formula; space group; method; result
tetragonal Fe3Ru3Al4Si6; P-4n2; HSE06; calculated smallest direct gap 1.19 eV
cubic Mg3ZnTe4; P-43m; r2SCAN+rVV10; "rms atomic displacement of magnesium per Cartesian direction at 0 K 0.063 angstrom; rms atomic displacement of zinc per Cartesian direction at 0 K 0.052 angstrom; rms atomic displacement of tellurium per Cartesian direction at 0 K 0.043 angstrom"
tetragonal Cu2WTe4; I-42m; HSE06; "electronic part of the relative permittivity (εel) 9.50; refraction index 3.08; optical birefringence 0.208; normal-incidence reflectivity from ε∞ 0.260; electronic polarisability 34.4 Å³ per formula unit"
CaAuRuSi2; I-4m2; r²SCAN; lowest q = 0 optical phonon frequency ν_opt (minus sign if imaginary) 111.3 1/cm